Simulation summary

We ran DFT (PBEsol) on AcC6 [P6/mmm] and found that its total spin moment per formula unit is 0.00 μB.